Simulation summary

With PBEsol, we obtain for WMoPt2 (P4/mmm, #123) a C13 of 217.2 GPa, a C33 of 501.9 GPa, a C44 of 205.4 GPa, a direction-averaged ωp of 6.334 eV, a Drude plasma frequency for light polarized in the basal plane of 6.716 eV and a c-axis Drude plasma frequency of 5.490 eV. Calculations on Na4Mn3CrSe8 (R-3m, #166) with r²SCAN yield a calculated total gap width in the non-metallic spin channel of 1.77 eV. Calculations on MgGaBr3 (Pnma, #62) with r2SCAN+rVV10 yield a mean Bader atomic volume of magnesium of 5.9 Å³, a mean Bader atomic volume of gallium of 25.1 Å³ and a mean Bader atomic volume of bromine of 35.2 Å³. With r2SCAN+U shifted to the HSE06 gap, we obtain for Ba3CrHf2O9 (C2/m, #12) a static refractive index n(0) of 2.13, an electronic part of the relative permittivity (εel) of 4.55, a real part of the complex refractive index at 589 nm of 2.22, a Δn(λ → ∞) of 0.104, a birefringence Δn at 589 nm of 0.166 and a photon energy hν at the 1 per micron onset of direct absorption of 2.69 eV.